When Li3YBi2 [P-3m1] is calculated with r2SCAN+rVV10, the cell volume (Z = 1) is 134.3 Å³ and the volume per atom is 22.39 Å³. When Au2SbS2 [C2/m] is calculated with r2SCAN+rVV10, the volume of the unit cell (Z = 4) is 484.4 Å³. We ran rVV10 on Mn3Ta2O8 [I41/a] and found that its cell volume (Z = 8) is 1272 Å³. We ran r2SCAN on Sr2Ca2P2S [I4/mmm] and found that its volume of the conventional unit cell (14 atoms) is 408.0 Å³. We ran PET-OMat-S (machine-learned potential) on Ti4RhPd [P4/mmm] and found that its unit-cell volume is 94.80 Å³ and its number of atoms in the cell is 6. When La10Te19 [P42/n] is calculated with r2SCAN+rVV10, the unit-cell volume is 1890 Å³ and the number of formula units Z is 2. When NbRuB2 [Pnma] is calculated with r2SCAN, the unit cell volume is 172.0 Å³ and the number of formula units Z is 4. When CH3Br [Cmc21] is calculated with r2SCAN+rVV10, the unit cell volume is 253.6 Å³, the number of atoms in the cell is 20 and the volume per atom is 12.68 Å³. When CuIn2Te3Br [P1] is calculated with r2SCAN+rVV10, the volume of the conventional unit cell (7 atoms) is 230.4 Å³. When BiAlTeO6 [P-31c] is calculated with r2SCAN+rVV10, the unit cell volume (Z = 2) is 222.1 Å³. When Mg2HfAs [P4/nmm] is calculated with r2SCAN+rVV10, the unit cell volume is 162.2 Å³, the number of formula units Z is 2 and the volume per atom is 20.28 Å³. We ran MACE-MPA-0 (machine-learned potential) on SnGeSi2O8 [Pm] and found that its volume of the conventional unit cell is 114.6 Å³, its number of formula units Z is 1 and its volume per atom is 9.549 Å³. When Sr5Mn5O13 [P4/m] is calculated with r2SCAN+U, the volume of the conventional unit cell (23 atoms) is 283.4 Å³. When BaPbFeNbO6 [F-43m] is calculated with HSE06, the cell volume is 518.4 Å³, the number of atoms in the cell is 40 and the volume per atom is 12.96 Å³. We ran r2SCAN+D3(BJ) on SnSeS [P2/m] and found that its unit-cell volume is 148.2 Å³ and its number of formula units Z is 2. We ran PBEsol on InAsS2 [C2/m] and found that its volume of the conventional unit cell is 396.2 Å³ and its number of formula units Z is 4. We ran r2SCAN on cubic lead zirconium oxide [Pm-3m] and found that its unit cell volume is 72.07 Å³ and its number of atoms in the cell is 5. We ran PET-MAD-S 1.6 (machine-learned potential) on Ba4AsP11 [P1] and found that its volume of the unit cell is 410.2 Å³ and its number of formula units Z is 1. We ran PBEsol on α-lithium metagallate [R-3m] and found that its unit cell volume (hexagonal axes) is 106.3 Å³, its number of formula units Z is 3 and its volume per atom is 8.857 Å³. When TaSi7C8 [R3m] is calculated with PBE, the cell volume V (hexagonal axes) is 527.3 Å³ and the number of formula units Z is 3. We ran GFN1-xTB (tight binding) on WMo3S2Se6 [P-6m2] (remark: doubtful: it relaxed to a cell whose proportions differ from the given one's by over 8%) and found that its cell volume is 228.8 Å³, its number of formula units Z is 1 and its volume per atom is 19.07 Å³. We ran r2SCAN+U on K5CuO4 [P21/c] and found that its unit-cell volume is 366.4 Å³ and its number of formula units Z is 2. We ran r2SCAN+rVV10 on Cs2Tl5SbF10 [Cm] and found that its unit cell volume (Z = 2) is 792.7 Å³ and its volume per atom is 22.02 Å³. We ran r2SCAN on Ti3Co2H2 [I4/mmm] and found that its volume of the conventional unit cell (Z = 2) is 149.0 Å³.